Simulation summary

Ag4Cu2Sr3 in C2/m; r2SCAN meta-GGA; average volume per atom 25.2 Å^3/atom